DFT results

When Ni6IrZn intermetallic (space group P4/mmm, no. 123) is calculated with r2SCAN meta-GGA, the energy above the convex hull is 9 meV atom⁻¹, the atomization energy per atom is 4.62 eV atom⁻¹, the DOS(E_F) is 0.78 per eV per atom, the bare linear specific-heat coefficient γ_b is 14.64 mJ/(mol K²), the theoretical density is 11.18 g/cc and the formation enthalpy with spin-orbit coupling is -0.063 eV atom⁻¹. We ran r2SCAN meta-GGA on non-crystalline Fe-B-Nb (12 at.% B and 10 at.% Nb, balance Fe) (remark: a learned potential made the glass) and found that its S_vib(300 K) is 3.31 k_B per atom and its ZPVE is 43.1 meV atom⁻¹. We ran PBEsol+DMFT on an isolated sheet of TaMoSe4 (tantalum molybdenum selenide) (space group Pm, no. 6) (1 layer) and found that its electronic specific-heat coefficient γ is 7.434 mJ/(mol K²). We ran PBEsol+DMFT on CrRuFe2 intermetallic (space group P4/mmm, no. 123) (+2.4% uniaxial strain along [110], other dimensions held) and found that its electronic specific-heat coefficient γ is 22.524 mJ/(mol K²). We ran r2SCAN meta-GGA on Ba2PtAg intermetallic (space group P2_1/m, no. 11) and found that its energy above the convex hull is 23 meV atom⁻¹, its atomization energy per atom is 3.74 eV atom⁻¹, its DOS(E_F) is 0.56 per eV per atom, its bare linear specific-heat coefficient γ_b is 5.24 mJ/(mol K²), its theoretical density is 7.39 g/cc and its formation enthalpy with spin-orbit coupling is -0.548 eV atom⁻¹. When Cu3Sn with 6/30 of the Cu sublattice occupied by Ag and 2/10 of the Sn sublattice by Ga is calculated with r2SCAN meta-GGA (remark: it fails the test of stability), the volume change on formation from the elements is -7.54 %, the heat of formation (ΔH_form) is 0.00910 eV/atom and the E_hull (compound itself excluded from the hull) is 0.049 eV/atom. When MnNi12Ga3 intermetallic (space group P4/mmm, no. 123) is calculated with r2SCAN meta-GGA, the energy above the convex hull is 5 meV atom⁻¹, the atomization energy per atom is 4.48 eV atom⁻¹, the DOS(E_F) is 0.54 per eV per atom, the bare linear specific-heat coefficient γ_b is 20.5 mJ/(mol K²) and the theoretical density is 9.05 g/cc. When PtNi2Ga intermetallic (space group I-4m2, no. 119) is calculated with PBEsol+DMFT, the electronic specific-heat coefficient γ is 15.180 mJ/(mol K²).